Calculated properties

Calculations on PPd$_3$Sn$_2$ (Cmc2$_1$) with r²SCAN yield a unit cell volume of 438.0 Å³ and a number of formula units Z of 4.
With PET-OMat-S (machine-learned potential), we obtain for As$_2$FeHf$_4$Ni (Pm) a unit cell volume of 138.6 Å³, a number of atoms in the cell of 8 and a volume per atom of 17.33 Å³.
Calculations on BiPZn$_3$ (Pmm2) with MACE-MPA-0 (machine-learned potential) yield a unit cell volume (5 atoms) of 113.5 Å³.
With r²SCAN+rVV10, we obtain for Po$_2$Sb$_2$Se (R$\bar{3}$m) a unit cell volume (hexagonal axes, 15 atoms) of 482.6 Å³.
With LDA, we obtain for Tl2HgSiSe4 (I-42m) a unit cell volume of 400.0 Å³ and a number of formula units Z of 2.
Calculations on LiZn6Mo16TcO56 (P1, No. 1) with r²SCAN yield a unit cell volume (80 atoms) of 1449 Å³.
Calculations on GeO$_6$Si$_2$ (C2) with r²SCAN yield a unit cell volume (18 atoms) of 232.3 Å³ and a volume per atom of 12.91 Å³.
With EAM (force field), we obtain for CoNi$_2$Pt$_3$ (Cmmm) a unit cell volume (Z = 4) of 304.8 Å³.